Q: What does r2SCAN give for orthorhombic Zr3CTe [Cmcm, #63]?
A: The energy above the ground-state hull is 0.0 meV/atom, the cohesion energy is 6.29 eV per atom, the DOS(EF) is 0.29 per eV per atom, the unrenormalised electronic heat capacity coefficient is 3.40 mJ/(mol K²), the density is 7.28 g/cm³ and the formation enthalpy with spin-orbit coupling is -0.896 eV per atom.

Q: What does r2SCAN give for tetragonal ScYP [I4/mmm, #139]?
A: The energy above the ground-state hull is 59 meV/atom, the cohesion energy is 5.03 eV per atom, the DOS(EF) is 1.01 per eV per atom, the unrenormalised electronic heat capacity coefficient is 7.14 mJ/(mol K²) and the density is 4.34 g/cm³.

Q: What does r2SCAN give for orthorhombic Ga2Mo3Ti3 [Pmm2, #25]?
A: The energy above the ground-state hull is 106 meV/atom, the cohesion energy is 4.85 eV per atom, the DOS(EF) is 1.17 per eV per atom, the unrenormalised electronic heat capacity coefficient is 22.08 mJ/(mol K²) and the density is 7.65 g/cm³.

Q: What does r2SCAN give for B2 InY?
A: The energy above the ground-state hull is 17 meV/atom, the cohesion energy is 3.86 eV per atom, the DOS(EF) is 0.46 per eV per atom, the unrenormalised electronic heat capacity coefficient is 2.18 mJ/(mol K²) and the density is 6.39 g/cm³.

Q: What does r2SCAN give for rhombohedral FeMoY [R-3m, #166]?
A: The energy above the ground-state hull is 111 meV/atom, the cohesion energy is 4.70 eV per atom, the DOS(EF) is 0.85 per eV per atom, the unrenormalised electronic heat capacity coefficient is 6.03 mJ/(mol K²) and the density is 7.26 g/cm³.

Task: estimate the r2SCAN result for tetragonal Ga3NiBa [I4mm, #107].
Answer: energy above the ground-state hull 119 meV/atom, cohesion energy 3.43 eV per atom, DOS(EF) 0.55 per eV per atom, unrenormalised electronic heat capacity coefficient 6.45 mJ/(mol K²) and density 6.50 g/cm³

Q: What does r2SCAN give for Ag5Au [Cmmm]?
A: The energy above the ground-state hull is 3 meV/atom, the cohesion energy is 3.00 eV per atom, the DOS(EF) is 0.24 per eV per atom, the unrenormalised electronic heat capacity coefficient is 3.42 mJ/(mol K²), the density is 11.77 g/cm³ and the formation enthalpy with spin-orbit coupling is -0.037 eV per atom.

Q: What does r2SCAN give for A15 SnZr3?
A: The energy above the ground-state hull is 24 meV/atom, the cohesion energy is 5.48 eV per atom, the DOS(EF) is 1.00 per eV per atom, the unrenormalised electronic heat capacity coefficient is 9.40 mJ/(mol K²), the density is 7.28 g/cm³ and the formation enthalpy with spin-orbit coupling is -0.399 eV per atom.

Q: What does r2SCAN give for Ag2Al [P-62m]?
A: The energy above the ground-state hull is 2 meV/atom, the cohesion energy is 3.17 eV per atom, the DOS(EF) is 0.26 per eV per atom, the unrenormalised electronic heat capacity coefficient is 1.83 mJ/(mol K²) and the density is 8.17 g/cm³.
In the lab, Ag2Al (Mg type (hP2), P63/mmc) shows a density of 8.12 g/cm³.

Task: estimate the r²SCAN+rVV10 result for orthorhombic KRbAs [Pmma, #51].
Answer: energy above the ground-state hull 55 meV/atom, cohesion energy 2.06 eV per atom, DOS(EF) 0.60 per eV per atom, unrenormalised electronic heat capacity coefficient 4.23 mJ/(mol K²) and density 2.88 g/cm³

Task: estimate the r2SCAN result for tetragonal Co3CrTi4 [P4/mmm, #123].
Answer: energy above the ground-state hull 18 meV/atom, cohesion energy 4.84 eV per atom, DOS(EF) 0.55 per eV per atom, unrenormalised electronic heat capacity coefficient 10.32 mJ/(mol K²) and density 6.43 g/cm³

Task: estimate the r2SCAN result for tetragonal Ni4ScSi2 [P42/mnm, #136].
Answer: energy above the ground-state hull 41 meV/atom, cohesion energy 5.23 eV per atom, DOS(EF) 0.79 per eV per atom, unrenormalised electronic heat capacity coefficient 13.09 mJ/(mol K²) and density 6.38 g/cm³

Q: What does r2SCAN give for tetragonal Pt6FeNb [P4/mmm, #123]?
A: The energy above the ground-state hull is 0.0 meV/atom, the cohesion energy is 6.16 eV per atom, the DOS(EF) is 0.49 per eV per atom, the unrenormalised electronic heat capacity coefficient is 9.28 mJ/(mol K²), the density is 18.04 g/cm³ and the formation enthalpy with spin-orbit coupling is -0.492 eV per atom.

Q: What does r2SCAN give for monoclinic Mn3TlSe5 [C2/m, #12]?
A: The energy above the ground-state hull is 7 meV/atom, the cohesion energy is 3.44 eV per atom, the DOS(EF) is 0.40 per eV per atom, the unrenormalised electronic heat capacity coefficient is 8.55 mJ/(mol K²), the density is 6.15 g/cm³ and the formation enthalpy with spin-orbit coupling is -0.713 eV per atom.

Q: What does r2SCAN give for La3MgIn [C2/m]?
A: The energy above the ground-state hull is 76 meV/atom, the cohesion energy is 3.46 eV per atom, the DOS(EF) is 0.75 per eV per atom, the unrenormalised electronic heat capacity coefficient is 8.85 mJ/(mol K²) and the density is 5.67 g/cm³.

Q: What does r2SCAN give for IrCuZn2 [Pmmn]?
A: The energy above the ground-state hull is 25 meV/atom, the cohesion energy is 3.70 eV per atom, the DOS(EF) is 0.26 per eV per atom, the unrenormalised electronic heat capacity coefficient is 2.44 mJ/(mol K²), the density is 12.25 g/cm³ and the formation enthalpy with spin-orbit coupling is -0.195 eV per atom.

Task: estimate the r2SCAN result for La2ScAg3 [P4/mmm].
Answer: energy above the ground-state hull 31 meV/atom, cohesion energy 3.65 eV per atom, DOS(EF) 0.92 per eV per atom, unrenormalised electronic heat capacity coefficient 13.08 mJ/(mol K²) and density 7.21 g/cm³

Q: What does r2SCAN give for tetragonal Al9TaSc2 [P4/mmm, #123]?
A: The energy above the ground-state hull is 57 meV/atom, the cohesion energy is 4.41 eV per atom, the DOS(EF) is 0.38 per eV per atom, the unrenormalised electronic heat capacity coefficient is 10.8 mJ/(mol K²), the density is 4.29 g/cm³ and the formation enthalpy with spin-orbit coupling is -0.385 eV per atom.

Task: estimate the r2SCAN result for monoclinic Pd7Se2 [P21/c, #14].
Answer: energy above the ground-state hull 17 meV/atom, cohesion energy 3.92 eV per atom, DOS(EF) 0.47 per eV per atom, unrenormalised electronic heat capacity coefficient 10.08 mJ/(mol K²) and density 10.54 g/cm³

Q: What does r2SCAN give for tetragonal InAuHf [I4/mmm, #139]?
A: The energy above the ground-state hull is 105 meV/atom, the cohesion energy is 4.47 eV per atom, the DOS(EF) is 0.24 per eV per atom, the unrenormalised electronic heat capacity coefficient is 1.71 mJ/(mol K²), the density is 12.47 g/cm³ and the formation enthalpy with spin-orbit coupling is -0.425 eV per atom.

Task: estimate the r2SCAN result for tetragonal Au2ScY2 [P4/mbm, #127].
Answer: energy above the ground-state hull 79 meV/atom, cohesion energy 4.57 eV per atom, DOS(EF) 1.04 per eV per atom, unrenormalised electronic heat capacity coefficient 12.25 mJ/(mol K²), density 8.49 g/cm³ and formation enthalpy with spin-orbit coupling -0.784 eV per atom

Q: What does r2SCAN give for monoclinic Pt2Ir2Co3 [C2/m, #12]?
A: The energy above the ground-state hull is 77 meV/atom, the cohesion energy is 5.70 eV per atom, the DOS(EF) is 0.86 per eV per atom, the unrenormalised electronic heat capacity coefficient is 14.21 mJ/(mol K²), the density is 16.91 g/cm³ and the formation enthalpy with spin-orbit coupling is -0.015 eV per atom.

Q: What does r²SCAN+rVV10 give for La6RhSe5 [C2/m]?
A: The energy above the ground-state hull is 16 meV/atom, the cohesion energy is 5.73 eV per atom, the DOS(EF) is 0.65 per eV per atom, the unrenormalised electronic heat capacity coefficient is 18.5 mJ/(mol K²) and the density is 6.57 g/cm³.

Task: estimate the r2SCAN result for orthorhombic Zn6Co6La [Immm, #71].
Answer: energy above the ground-state hull 66 meV/atom, cohesion energy 3.28 eV per atom, DOS(EF) 0.36 per eV per atom, unrenormalised electronic heat capacity coefficient 11.0 mJ/(mol K²) and density 8.08 g/cm³

Q: What does r2SCAN give for hexagonal Ni4MnLa [P-6m2, #187]?
A: The energy above the ground-state hull is 47 meV/atom, the cohesion energy is 4.52 eV per atom, the DOS(EF) is 0.75 per eV per atom, the unrenormalised electronic heat capacity coefficient is 10.56 mJ/(mol K²) and the density is 8.06 g/cm³.

Task: estimate the r2SCAN result for cubic Ir7Ca4Sb6 [Im-3m, #229].
Answer: energy above the ground-state hull 0.0 meV/atom, cohesion energy 4.97 eV per atom, DOS(EF) 0.37 per eV per atom, unrenormalised electronic heat capacity coefficient 14.8 mJ/(mol K²), density 11.18 g/cm³ and formation enthalpy with spin-orbit coupling -0.623 eV per atom

Q: What does r2SCAN give for hexagonal Al3Zr5Y [P63/mcm, #193]?
A: The energy above the ground-state hull is 69 meV/atom, the cohesion energy is 5.15 eV per atom, the DOS(EF) is 0.75 per eV per atom, the unrenormalised electronic heat capacity coefficient is 16.02 mJ/(mol K²) and the density is 5.42 g/cm³.

Q: What does r2SCAN give for hexagonal Ir3Rh2La [P6/mmm, #191]?
A: The energy above the ground-state hull is 29 meV/atom, the cohesion energy is 6.42 eV per atom, the DOS(EF) is 1.11 per eV per atom, the unrenormalised electronic heat capacity coefficient is 15.66 mJ/(mol K²), the density is 14.55 g/cm³ and the formation enthalpy with spin-orbit coupling is -0.402 eV per atom.

Task: estimate the r2SCAN result for hexagonal AlAu2Ca [P63/mmc, #194].
Answer: energy above the ground-state hull 40 meV/atom, cohesion energy 3.84 eV per atom, DOS(EF) 0.35 per eV per atom, unrenormalised electronic heat capacity coefficient 3.28 mJ/(mol K²), density 9.22 g/cm³ and formation enthalpy with spin-orbit coupling -0.724 eV per atom

Q: What does r2SCAN give for Sr2Pt6SiAs [R-3m]?
A: The energy above the ground-state hull is 84 meV/atom, the cohesion energy is 5.33 eV per atom, the DOS(EF) is 0.34 per eV per atom, the unrenormalised electronic heat capacity coefficient is 8.1 mJ/(mol K²), the density is 11.73 g/cm³ and the formation enthalpy with spin-orbit coupling is -0.762 eV per atom.

Q: What does r2SCAN give for tetragonal AlMg4Sr5 [P4/mmm, #123]?
A: The energy above the ground-state hull is 58 meV/atom, the cohesion energy is 2.00 eV per atom, the DOS(EF) is 0.81 per eV per atom, the unrenormalised electronic heat capacity coefficient is 19.1 mJ/(mol K²) and the density is 2.62 g/cm³.

Q: What does r2SCAN give for hexagonal Sc2CPo [P63/mmc, #194]?
A: The energy above the ground-state hull is 16 meV/atom, the cohesion energy is 5.29 eV per atom, the DOS(EF) is 0.43 per eV per atom, the unrenormalised electronic heat capacity coefficient is 4.04 mJ/(mol K²), the density is 6.77 g/cm³ and the formation enthalpy with spin-orbit coupling is -0.787 eV per atom.